According to r2SCAN meta-GGA, NiCuAl3 (P-3m1) has a volume of the unit cell (10 atoms) of 139.9 Å³. According to HSE06 hybrid DFT, LuZnGaO₄ (P4₁22) has a volume of the unit cell of 331.8 Å³, a number of formula units Z of 4 and a volume per atom of 11.85 Å³. According to r2SCAN meta-GGA, LiCuO (I4/mmm) has a volume of the unit cell (24 atoms) of 270.0 Å³. According to r2SCAN meta-GGA, TaVW (Imma) has a volume of the unit cell (12 atoms) of 193.0 Å³. At the DFT-LDA level, Cu₂ScGaO₄ (P3̄m1) shows a volume of the unit cell of 91.56 Å³ and a number of atoms in the cell of 8. At the DFT (PBEsol) level, TlScO₂ (Ima2) shows a volume of the unit cell (Z = 4) of 281.6 Å³. At the EAM (force field) level, CoAl₆ (I4/mmm) shows a volume of the unit cell of 221.0 Å³ and a number of atoms in the cell of 14. At the r2SCAN meta-GGA level, ordered In₀.₅Ga₁.₅NAs (P3m1) shows a volume of the unit cell of 142.9 Å³, a number of atoms in the cell of 8 and a volume per atom of 17.87 Å³. At the r2SCAN+rVV10 level, MnHfN₂ (I4₁/amd) shows a volume of the unit cell (16 atoms) of 178.6 Å³. At the PET-OMAD-S+D3(BJ) (machine-learned potential) level, Te₂Se (R3m) shows a volume of the unit cell (hexagonal axes, Z = 3) of 243.5 Å³. According to DFT (PBEsol), BaSrFeSbO6 (F-43m) has a volume of the unit cell of 515.6 Å³ and a number of atoms in the cell of 40. At the DFT-LDA level, VGe₂ (I4/mmm) shows a volume of the unit cell (6 atoms) of 83.73 Å³. At the r2SCAN meta-GGA level, MgCd3Zn3S7 (R3m) shows a volume of the unit cell (hexagonal axes) of 941.6 Å³ and a number of formula units Z of 3. At the SevenNet-l3i5 (machine-learned potential) level, Zn₆SnO₈ (Fm3̄m) shows a volume of the unit cell (Z = 4) of 671.1 Å³. At the r2SCAN+U+rVV10 level, VSeF₂ (P1̄) shows a volume of the unit cell (48 atoms) of 778.6 Å³. At the r2SCAN meta-GGA level, GaTaO₂ (Pmm2) shows a volume of the unit cell (80 atoms) of 1200 Å³.